Calculated properties

| Crystal | Symmetry | Functional | Real dielectric function ε1(633 nm) | Imaginary permittivity ε″ at 633 nm |
|---|---|---|---|---|
| YCuGa₆ | P4/mmm | r2SCAN | -2.8 | 27 |